Computed values

We ran r²SCAN+rVV10 on Fm-3m NaBr(100) on Pnnm FeSe2(101) and found that its work of separation per unit area is 0.426 J/m^2, its minimum distance across the interface d_min is 2.92 Å and its interface dipole potential step ΔV is -0.744 eV.

We ran HSE on the sulfur self-interstitial in SrB2S4 (P2_1/c) and found that its ε(+2/0) − E_v is 0.01 eV, its E_c − ε(+2/0) is 3.82 eV, its ε(0/-2) − E_v is 3.03 eV and its E_c − ε(0/-2) is 0.80 eV.

When InGa3Al8As12 (Cm) is calculated with GGA-PBEsol, the formation energy from the elements is -0.38 eV per atom.

We ran phonons at Γ and the response to a field (r²SCAN) on Cu2CdSiSe2S2 (Pmn2_1) (temperature: 600, bands: hse06, carriers: holes, doping: 19) and found that its AMSET input static dielectric constant ε_0 is 10.0 and its ħω_po is 25 meV.

We ran r²SCAN+U+rVV10 shifted to the HSE06 gap on Cr(NH3)4(OH)Cl2·2H2O (P-1) and found that its n (λ = 589 nm, E nearly ⊥ bc) is 1.61, its refractive index at 589 nm at 24° to the c axis is 1.63 and its refractive index n at 27° from [010] (λ = 589 nm) is 1.63.

We ran HSE on C7H3AgN2O6 (P21/c) and found that its calculated E_g is 2.35 eV.

When Cu2CdSiSe4 (P-42m) is calculated with r²SCAN, the shear modulus is 24 GPa and the Young's modulus is 64 GPa.

When PbSi2O5 (Pnma) is calculated with r²SCAN, the shear modulus is 22 GPa and the Young's modulus is 54 GPa.

We ran GAM on BiSb3As4Se4 (Cm) (remark: doubtful: it includes the strain energy of another functional's geometry) and found that its ΔE_mix vs. C2/m BiAsSe and C2/m SbAsSe is -0.477 meV per atom.

When Y4Te3Se4 (C2/m) is calculated with r²SCAN + spin-orbit coupling, the r²SCAN energy gap with spin-orbit interaction is 1.53 eV.

When Ba2AlNbO6 (Fm-3m) (with the lattice vectors of Ba2AlBiO6) is calculated with GW (G0W0 from HSE06), the calculated E_g is 5.05 eV.

We ran HSE on Pb3TeSe8 (R-3m) and found that its calculated E_g is 0.00 eV.